Calculations on FeAs2O4 in P4_2/mbc with r2SCAN+U+rVV10 yield a unit cell volume (Z = 4) of 401.2 Å³.
Calculations on W7Ru in P-4m2 with DFT (PBEsol) yield a unit cell volume of 125.3 Å³ and a number of formula units Z of 1.
Calculations on ZnBe4Te5 in I-4 with r2SCAN+rVV10 yield a unit cell volume (Z = 2) of 468.8 Å³.
With PET-MAD-S 1.6 (machine-learned potential), we obtain for ZnHfN2 in P3m1 a unit cell volume of 47.74 Å³, a number of formula units Z of 1 and a volume per atom of 11.93 Å³.
Calculations on V2Se3SH2 in R3m with r2SCAN+D3(BJ) yield a unit cell volume (hexagonal axes) of 693.4 Å³, a number of formula units Z of 6 and a volume per atom of 14.45 Å³.
Calculations on AgBaScSe3 in Cmcm with r2SCAN+rVV10 yield a unit cell volume (Z = 4) of 602.4 Å³.
Calculations on La8As2Te4SeS in C2/m with r2SCAN meta-GGA yield a unit cell volume of 999.6 Å³ and a number of formula units Z of 2.
With DFT (PBE), we obtain for ZnCuSn2O6 in Cm a unit cell volume (Z = 2) of 274.8 Å³ and a volume per atom of 13.74 Å³.